First-principles data

Zn$_{4}$IrMn [#63]; r2SCAN; energy above hull: 7 meV/atom; cohesive energy: 2.95 eV/atom; states at Fermi level: 0.23 per eV per atom; unenhanced Sommerfeld coefficient: 3.30 mJ/(mol K²); density: 10.22 g/cm³; formation energy with spin-orbit coupling: -0.235 eV/atom
NiNbB [#63]; r2SCAN; energy above hull: 27 meV/atom; cohesive energy: 6.35 eV/atom; states at Fermi level: 0.41 per eV per atom; unenhanced Sommerfeld coefficient: 2.91 mJ/(mol K²); density: 8.11 g/cm³
Sn$_{3}$CsCl$_{8}$ [#8]; r²SCAN+rVV10; energy above hull: 124 meV/atom; cohesive energy: 3.15 eV/atom; states at Fermi level: 0.15 per eV per atom; unenhanced Sommerfeld coefficient: 4.2 mJ/(mol K²); density: 3.21 g/cm³; formation energy with spin-orbit coupling: -1.337 eV/atom
CoY$_{2}$Si [#11]; r2SCAN; energy above hull: 88 meV/atom; cohesive energy: 4.89 eV/atom; states at Fermi level: 0.49 per eV per atom; unenhanced Sommerfeld coefficient: 4.68 mJ/(mol K²); density: 5.10 g/cm³